Computed values

r2SCAN gives (TeOCl2)(Br2) (space group P1) a formation energy from the elements of -0.48 eV atom⁻¹.

r2SCAN gives LiPb3 (space group Pm-3m, no. 221) a formation energy from the elements of -0.15 eV atom⁻¹.

Measurements on LiIO3 (P63) find a formation enthalpy of -120.31 kcal/mol, or -1.0434 eV/atom (298 K). r2SCAN+D4 predicts that hexagonal LiIO3 has a formation energy from the elements of -1.04 eV atom⁻¹.

r2SCAN+U gives Li2Fe2(SO4)2F3 (space group R3) a formation energy from the elements of -2.04 eV atom⁻¹.

PBEsol predicts that V2GaP (space group P63/mmc, no. 194) (remark: doubtful: it includes the strain energy of another functional's geometry) has a formation energy from the elements of -0.44 eV atom⁻¹.

r2SCAN+rVV10 predicts that AgInI2 (space group I4/mcm, no. 140) has a formation energy from the elements of -0.39 eV atom⁻¹.

PBE gives Na3LiH4 (space group Pm-3m, no. 221) a formation energy from the elements of -0.21 eV atom⁻¹.

SCAN predicts that Sn2CGe (space group P3m1) (remark: doubtful: it includes the strain energy of another functional's geometry) has a formation energy from the elements of 0.72 eV atom⁻¹.

PBE gives O3-KCrO2 a formation energy from the elements of -1.76 eV atom⁻¹.

r2SCAN gives GdPd4 (space group I4/m, no. 87) a formation energy from the elements of -0.62 eV atom⁻¹.

PBE gives SrGa2SiSe6 (space group P1, no. 1) a formation energy from the elements of -0.84 eV atom⁻¹.

PBEsol predicts that Na4Ti3OsO12 (space group Pc) has a formation energy from the elements of -2.21 eV atom⁻¹.

r2SCAN gives LiCeBi2 (space group P4/nmm, no. 129) a formation energy from the elements of -0.82 eV atom⁻¹.

r2SCAN+U+rVV10 predicts that Cs2MnBr5 (space group P4/mmm) has a formation energy from the elements of -1.52 eV atom⁻¹.

r2SCAN+rVV10 predicts that Na2ZrSe3 (space group C2/m, no. 12) has a formation energy from the elements of -1.54 eV atom⁻¹.

r2SCAN predicts that LiAu(IO3)4 (space group P-1) has a formation energy from the elements of -0.41 eV atom⁻¹.